Fe$_{2}$Rh$_{6}$B (Fm$\bar{3}$m) / r2SCAN meta-GGA / states at the Fermi level 0.61 per eV per atom
ZnBeS2 (Cm) / r2SCAN meta-GGA (remark: signs depend on the cell's orientation) / electrons' part of the Pockels coefficient (r11) -0.88 pm/V / electrons' part of the Pockels coefficient (r42) 0.66 pm/V / electrons' part of the Pockels coefficient (r31) 0.53 pm/V / electrons' part of the Pockels coefficient (r33) -0.49 pm/V / electrons' part of the Pockels coefficient (r23) 0.68 pm/V / electrons' part of the Pockels coefficient (r53) 0.54 pm/V
gallium replacing germanium at the interface between NiGe(101) and Ge(111), 1.79·10¹⁴ at./cm² / HSE06 hybrid DFT (remark: an idealized interface; the same calculation in r2SCAN failed its lab check) / electron barrier 0.59 eV / hole barrier 0.16 eV
AgCd$_{2}$InSe$_{4}$ (I$\bar{4}$2m), fluorine-on-selenium substitution (F$_{Se}$), in the growth limit that most favours this defect / r2SCAN+rVV10 with HSE06 band edges (remark: further charges may be stable) / formation energy with Fermi level in mid gap 1.25 eV
K$_{15}$N$_{16}$HO$_{16}$F$_{32}$ (Cm) / r2SCANh / net magnetic moment 0.00 μB/atom
Au$_{7}$In$_{2}$Ge$_{2}$ (C2/m) / r2SCAN meta-GGA / interband ε2 (0.5 eV) 120 / interband ε2 (0.75 eV) 81 / interband ε2 (1 eV) 57 / interband ε2 (1.25 eV) 46 / interband ε2 (1.5 eV) 40 / interband ε2 (2 eV) 26
Ba$_{2}$Pd$_{4}$Sn$_{3}$Bi (P$\bar{4}$m2) / r2SCAN meta-GGA / computed band gap with spin-orbit coupling 0.00 eV
AuCuZn (P3m1) / DFT (PBEsol) (remark: without LO-TO splitting) / highest zone-center phonon frequency 215 cm-1
Cu$_{2}$ZnSnTe$_{2}$Se$_{2}$ (Fmm2) / r2SCAN + spin-orbit coupling (remark: The undoped crystal's own electrons and holes change the coefficient by 10 μV/K or more up to 10²⁰ per cm³ at 300 K, up to 10²⁰ at 600 K and up to 10²¹ at 900 K, and the second set's often at heavier doping and lower temperature too. Those values hang on the overlap, and on giving electrons and holes the same relaxation time. r2SCAN can close a real gap. HSE06 gives these bands a gap of 0.19 eV) / undoped conductivity over relaxation time (c, 300 K) 6.1 ×10¹⁸ per Ω m s / undoped conductivity over relaxation time (c, 600 K) 7.3 ×10¹⁸ per Ω m s / undoped conductivity over relaxation time (c, 900 K) 9.2 ×10¹⁸ per Ω m s
Cr$_{4}$Fe (I4/m) / MACE-MPA-0 (machine-learned potential) / volume 11.7 Å³/atom
C$_{10}$H$_{28}$Cl$_{2}$N$_{2}$O$_{2}$S$_{2}$ (P$\bar{1}$) / r2SCAN+rVV10 / gap slope with pressure -5.9 meV/GPa / computed gap slope with log volume 0.08 eV / computed least direct gap slope with log volume 0.07 eV / hydrostatic bulk modulus 13.8 GPa
C$_{6}$H$_{12}$O$_{4}$S (P2$_{1}$) / r2SCAN+rVV10 / electron mass (at 15° from c) 1.1 m_e / electron mass (along b) 1.5 m_e / electron mass (at 15° from the normal to the bc plane) 3.1 m_e